Calculated properties

| compound | symmetry | case | functional | ΔE for site exchange of a nearby atom pair [eV] |
|---|---|---|---|---|
| CuAu-ordered GaAlN2 | P-4m2 | Al and Ga on each other's sites, charge: 0 | r2SCAN | 0.00 |